DFT results

Compound	Space group	Case	Theory	Remark	Surface energy [J/m2]
Pd5B2	C2/c, monoclinic	(0 0 1)-oriented surface, outermost layer B (out of PdB), subsurface Pd (out of PdB) and Pd	DFT-r2SCAN	-	1.9
Sr4Pt2Au	R-3m, rhombohedral	(0001)-oriented surface, 8.5 Å film	PET-OMAD-S (machine-learned potential)	-	0.4
Lu2Ir3Al9	Cmcm	(310) surface	DFT-r2SCAN	-	1.7
BaInTaO5	C2/c, monoclinic	(1 1 0)-oriented surface, 11.0 Å film	DFT-PBEsol	-	0.7
BeGeN2	Pna21, orthorhombic	(2 1 0)-oriented surface	r2SCAN+U	may be polar	2.3
Cs2TeSe2	Cmc21, orthorhombic	(1 3 1)-oriented surface	r2SCAN+rVV10	-	0.3
YMg10Ag2	Fmmm, orthorhombic	(0 0 1)-oriented surface, outermost layer a half-occupied layer of Mg, subsurface 2 Mg and 2 Mg	DFT-r2SCAN	-	0.9
Cr3N2	R-3c, rhombohedral	(01-12)-oriented surface, outermost layer Cr, subsurface N	DFT-r2SCAN	-	1.7
Zr3InS	Cmcm	(131) surface	r2SCAN+rVV10	-	1.7
PoTe	P2, monoclinic	(1 1 1)-oriented surface	r2SCAN+rVV10	may be polar	0.4
RhSbS	P213, cubic	(2 1 0)-oriented surface, outermost layer 2 Sb, subsurface 2 Rh	DFT-r2SCAN	-	1.4
ordered GaAl2O5	Pnnm, orthorhombic	(0 1 0)-oriented surface	DFT-r2SCAN	-	1.2
Ti3Ru3Ni2Al2	Amm2, orthorhombic	(0 1 0)-oriented surface, 4.1 Å film	DFT-HSE06	doubtful: it includes the strain energy of another functional's geometry	2.3
NaZr2AsTe2	R-3m, rhombohedral	(0001)-oriented surface, outermost layer a half-occupied layer of Na, subsurface Te	r2SCAN+rVV10	-	0.6
Pd5Si2	C2/c, monoclinic	(1 1 -1)-oriented surface	DFT-r2SCAN	-	1.4
KNaGa2Sb8	Pmn21	(110) surface	r2SCAN+rVV10	-	0.6
ZrNb2Fe9	R-3m, rhombohedral	(10-11)-oriented surface	DFT-r2SCAN	-	2.6
Ti2V3N5	C2/m, monoclinic	(0 1 0)-oriented surface	DFT-r2SCAN	-	1.4
ScIrGe	Pnma, orthorhombic	(1 0 0)-oriented surface, outermost layer Sc, subsurface Ir	DFT-r2SCAN	-	1.9
InSn4Te2	R-3m	(0001) surface	DFT-r2SCAN	-	0.0
Pd3Se8	R-3, rhombohedral	(11-20)-oriented surface	DFT-r2SCAN	-	0.4
Co2Be	I4/mcm, tetragonal	(1 0 1)-oriented surface	DFT-PBEsol	-	3.0
C2H12N6O6S2Zn	Fdd2, orthorhombic	(1 0 0)-oriented surface, outermost layer H, subsurface N (out of NO), 2 H (out of H3N), CNS (out of CNSO), O (out of CNSO), O, H, HN (out of H3N), O (out of NO), H, ZnH2 and NO	r2SCAN+rVV10	-	0.3
CaAg4Zn2	I4/mmm, tetragonal	(1 0 1)-oriented surface, 12.5 Å film	PET-OMat-S (machine-learned potential)	-	0.8
BaSr2V2O8	R-3m, rhombohedral	(01-15)-oriented surface, outermost layer 3 O, subsurface O	DFT-r2SCAN	-	0.7
Pb16Zn4Ti3SnNb8O48	Cm	(021) surface	DFT-r2SCAN	perhaps lowered by a distortion	0.9
LiCa7Zr8(BO3)16	P1	(01-12) surface	DFT-r2SCAN	-	0.8
Pd7GaAs2	I4/mmm, tetragonal	(1 0 0)-oriented surface, 7.9 Å film	TM	doubtful: it includes the strain energy of another functional's geometry	1.4
Rb2Zn5Sb4	Cmcm, orthorhombic	(1 1 1)-oriented surface	DFT-r2SCAN	-	0.3
VMo	P4/nmm	(101) surface, 10.9 Å film	MS-B86bl	doubtful: it includes the strain energy of another functional's geometry	3.1
ZnO2	Pa-3	(210) surface, ending in half a plane of O over half a plane of Zn, half a plane of O and O	DFT-r2SCAN	-	1.2
As16S17	P1	(110) surface	r2SCAN+rVV10	-	0.1